Simulation summary

According to r2SCAN+rVV10, Cs2P4Se11 in C2 has a unit cell volume (34 atoms) of 1022 Å³.

At the r2SCAN level, Ba3CaTe2Se2 in Imm2 shows a unit-cell volume of 1205 Å³, a number of formula units Z of 4 and a volume per atom of 37.65 Å³.

According to PET-OMat-S (machine-learned potential), Cr3W5 intermetallic in Im-3m has a unit cell volume (Z = 2) of 232.5 Å³.

According to r2SCAN, BaVTeO6 in P-31c has a unit cell volume of 268.2 Å³ and a number of atoms in the cell of 18.

According to LDA, B2 cesium iodide has a unit-cell volume of 86.75 Å³ and a number of atoms in the cell of 2.

According to PBEsol, ordered Sn0.5Ge0.5Te in P4/mmm has a unit cell volume (4 atoms) of 113.2 Å³.

According to r2SCAN, CuIrO3 in Fd-3m has a conventional cell volume of 907.2 Å³ and a number of atoms in the cell of 80.

According to r2SCAN, Ca4TeSF4 in Cmmm has a conventional cell volume of 363.7 Å³ and a number of atoms in the cell of 20.

According to r2SCAN+rVV10, C12H18Br2N2O2 in P-1 has a volume of the conventional unit cell of 727.9 Å³ and a number of atoms in the cell of 72.

According to HSE06, LuYAsSb in R3m has a cell volume V (hexagonal axes, Z = 3) of 315.7 Å³ and a volume per atom of 26.31 Å³.

At the r2SCAN+rVV10 level, Ca3Al4 intermetallic in Immm shows a volume of the conventional unit cell of 351.0 Å³, a number of formula units Z of 2 and a volume per atom of 25.07 Å³.

According to PBEsol, Lu3ScSb4 in Pm-3m has a unit cell volume of 211.2 Å³, a number of atoms in the cell of 8 and a volume per atom of 26.40 Å³.